Calculated properties

[HSE06] strontium metatantalate (SrTa2O6) [P4/mmm, No. 123]: calculated min. direct gap = 4.182 eV, median energy of optical transitions = 9.569 eV [experiment: SrTa2O6 (orthorhombic, Pnma): band gap = 4.4 eV]